Formula	Space group	System	Method	Remark	Result
orthorhombic ZrRhIn	Pnma, #62	-	r²SCAN	-	volume 19 Å³ per atom
trigonal Fr2PuBr6	P-3m1, #164	-	r²SCAN+rVV10	-	energy above hull 6 meV/atom; density 5.81 g/cm³; formation energy with spin-orbit coupling -1.890 eV/atom
cubic CoPt7	Fm-3m, #225	-	r²SCAN	without LO-TO splitting	highest zone-center phonon frequency 205 cm⁻¹
triclinic BaAg2SiSeS3	P1, #1	-	HSE06	-	electronic permittivity 5.50; refractive index 2.35; birefringence 0.156; reflectance below the gap 0.162; electronic polarisability 27.5 Å³ per formula unit
cubic CaRhAs	P213, #198	-	r²SCAN	-	interband ε2 (3 eV) 11; interband ε2 (5 eV) 5.1
ScGeSe3	Cmc21	+1% biaxial strain in the (010) plane, other dimensions held	LDA	-	calculated band gap 0.0 eV
CaBi2 contact to 3C-SiC(001)	-	-	r²SCAN	-	interface energy 1.39 J/m²
monoclinic WRhIr	P21/m, #11	-	r²SCAN	-	field gradient Vzz (W) -6.78 ×10²¹ V/m²; field gradient Vzz (Rh) -1.99 ×10²¹ V/m²; field gradient's asymmetry (Rh) 0.02
rhombohedral Mg2Pd4AuTe	R-3m, #166	-	r²SCAN	-	plasma frequency 4.57 eV; rms Fermi velocity 6.82 ×10⁵ m/s; resistivity times mean free path 17.0 ×10⁻¹⁶ Ω m²; lowest plasma frequency 3.78 eV; highest plasma frequency 4.91 eV; resistivity times mean free path along best axis 15.0 ×10⁻¹⁶ Ω m²
monoclinic Ga2AlV3O12	C2/m, #12	-	r²SCAN+U	-	net magnetic moment 0.0 μB per atom
monoclinic Y6SiAs2Te3	C2/m, #12	-	r²SCAN+rVV10	-	electrons per atom (filled shells, Y 4d) 2.0; electrons per atom (filled shells, Si 3p) 3.3; band centre from the Fermi level (filled shells, Si 3p) -1.92 eV; electrons per atom (filled shells, As 4s) 1.5; band centre from the Fermi level (filled shells, As 4s) -11.31 eV; electrons per atom (filled shells, As 4p) 4.0
Sc2GeMoO8	I-4	-	PBEsol	-	mean electron effective mass 2.22 electron masses
tetragonal LaIr2B2C(001) surface	I4/mmm, #139	B-terminated, with 2 Ir beneath	r²SCAN	-	work function 5.4 eV
Ag2Au9Sb	P4/mmm	-	r²SCAN	-	nearest neighbours (Ag–Au) 2.90 Å; nearest neighbours (Au–Au) 2.90 Å; nearest neighbours (Au–Sb) 2.94 Å
NbNi5Zn2	I4/mmm	-	r²SCAN	-	colour CIELAB (L*) 84; colour CIELAB (a*) 3; colour CIELAB (b*) 1; colour CIELAB (C*) 3
orthorhombic CsZnCmS3	Cmcm, #63	-	r²SCAN+rVV10	-	field gradient Vzz (Cs) 5.73 ×10²¹ V/m²; field gradient's asymmetry (Cs) 0.55; quadrupole coupling size (Cs) 0.475 MHz; highest NQR line (Cs) 0.099 MHz; field gradient Vzz (Zn) -5.01 ×10²¹ V/m²; field gradient's asymmetry (Zn) 0.05